First-principles data

Li2MnTa3O8 in No. 160 by PET-OMat-S (machine-learned potential) => unit cell volume (hexagonal axes) 492.1 Å³, number of formula units Z 3
HfTa2O7 in Pnna by r²SCAN+rVV10 => unit cell volume (40 atoms) 483.2 Å³
Ti3SiC4 in No. 215 by GFN1-xTB (tight binding) => unit cell volume 92.82 Å³, number of atoms in the cell 8
Ba2B6O9(OH)4 in No. 4 by revTPSS => unit cell volume (Z = 2) 501.5 Å³, volume per atom 10.03 Å³
SrAg2Ge2 in No. 139 by PET-OMAD-S (machine-learned potential) => unit cell volume (Z = 2) 208.2 Å³
ScSeO3Cl in P21/m by DFT-PBEsol => unit cell volume (12 atoms) 206.0 Å³, volume per atom 17.16 Å³
Ni29Al5P5 in P4mm by DFT-r2SCAN => unit cell volume (39 atoms) 435.6 Å³
SrCaGe2TeS3 in Pm by DFT-r2SCAN => unit cell volume 211.4 Å³, number of formula units Z 1
Pd2Sn2S15 in No. 1 by r²SCAN+rVV10 => unit cell volume (Z = 1) 451.8 Å³
TaWV2C4 in C2/m by PET-OMat-S (machine-learned potential) => unit cell volume (Z = 2) 160.0 Å³
Li2CaGeSe4 in I-42m by AM05 => unit cell volume (16 atoms) 364.6 Å³
TiP2S6 in No. 43 by DFT-PBEsol => unit cell volume 1858 Å³, number of atoms in the cell 72
Sr3Hf2NbO9 in No. 164 by DFT-PBEsol => unit cell volume 202.2 Å³, number of formula units Z 1
ScHf7TiN11 in No. 8 by DFT-r2SCAN => unit cell volume 468.0 Å³, number of atoms in the cell 40
Sn3SbSe6 in No. 11 by r²SCAN+rVV10 => unit cell volume (20 atoms) 546.0 Å³
YZrSb in P4/nmm by DFT-r2SCAN => unit cell volume (6 atoms) 153.1 Å³